With GFN1-xTB (tight binding), we obtain for Al₂Ga₂P₃N (P3m1) a cell volume V of 158.1 Å³ and a number of formula units Z of 1.
Calculations on C14 Laves phase Fe₂Nb (P6₃/mmc) with r2SCAN+D3 yield a cell volume V of 162.1 Å³ and a number of formula units Z of 4.
Calculations on double perovskite Sr2AlTaO6 (Fm-3m) with PBE yield a cell volume V (Z = 4) of 485.6 Å³ and a volume per atom of 12.14 Å³.
With EAM (force field), we obtain for Ti2CoAu (P4/mmm) (remark: doubtful: it relaxed to a cell whose proportions differ from the given one's by over 8%) a cell volume V (Z = 1) of 64.17 Å³.
With LAK, we obtain for strontium calcium lead oxide (SrCa₂PbO) (P4/mmm) a cell volume V (Z = 1) of 126.2 Å³.
With r2SCAN+U, we obtain for strontium manganese oxide (Sr₇Mn₂O₁₁) (I4/mmm) a cell volume V of 570.0 Å³, a number of formula units Z of 2 and a volume per atom of 14.25 Å³.
Calculations on titanium platinum phosphide (TiPt₅P) (P4/mmm) with r2SCAN+rVV10 yield a cell volume V of 105.3 Å³ and a number of atoms in the cell of 7.
With rigid-ion Morse (force field), we obtain for magnesium zinc oxide (Mg₂ZnO₃) (Cmc2₁) a cell volume V (Z = 4) of 286.1 Å³.
With PBEsol+D3, we obtain for MgZn5Se4Te2 (P3m1) a cell volume V of 298.0 Å³, a number of formula units Z of 1 and a volume per atom of 24.83 Å³.
Calculations on Mg3Ti2O7 (Cmc21) with PET-MAD-S 1.6 (machine-learned potential) yield a cell volume V of 483.4 Å³ and a number of atoms in the cell of 48.
Calculations on CsBi(SO4)2 (P321) with r2SCAN+rVV10 yield a cell volume V of 199.9 Å³ and a number of atoms in the cell of 12.
With HSE06, we obtain for erbium bismuth oxide (ErBiO₃) (R3c) a cell volume V (hexagonal axes) of 478.8 Å³ and a number of formula units Z of 6.
Calculations on black P with HSE06+D3(BJ) yield a cell volume V (8 atoms) of 140.1 Å³.
Calculations on MgInO2 (Pmmn) with r2SCAN yield a cell volume V (32 atoms) of 462.7 Å³.
Calculations on C₆H₁₄N₂Te₁₀ (P1̄) with rVV10 yield a cell volume V of 573.5 Å³ and a number of formula units Z of 1.
Calculations on SrSiVBiO₈ (P3) with PET-OMAD-S (machine-learned potential) yield a cell volume V (Z = 1) of 158.4 Å³.
With r2SCAN, we obtain for monoclinic Ga₂S₃ a cell volume V (20 atoms) of 439.4 Å³.
Calculations on the Fe-Pt-Ni compound Fe₂Pt₃Ni (P2/m) with PBE yield a cell volume V (6 atoms) of 82.95 Å³.
Calculations on the Ta-Pt compound TaPt (Cmcm) with MACE-MPA-0 (machine-learned potential) yield a cell volume V (8 atoms) of 134.8 Å³.
With r2SCAN, we obtain for K2MoS2 (R-3) a cell volume V (hexagonal axes) of 1127 Å³, a number of formula units Z of 9 and a volume per atom of 25.05 Å³.
With PET-OMAD-S (machine-learned potential), we obtain for HfMoN (Pmn21) a cell volume V (6 atoms) of 79.21 Å³ and a volume per atom of 13.20 Å³.
Calculations on the La-Y-In compound La₃YIn₂ (Pmc2₁) with r2SCAN yield a cell volume V of 382.0 Å³ and a number of atoms in the cell of 12.
With r2SCAN, we obtain for CeLaSe₂F₂ (P4mm) a cell volume V of 122.2 Å³, a number of formula units Z of 1 and a volume per atom of 20.36 Å³.
With PBEsol, we obtain for chromium titanium nitride (CrTiN₂) (R3̄m) a cell volume V (hexagonal axes) of 106.1 Å³ and a number of atoms in the cell of 12.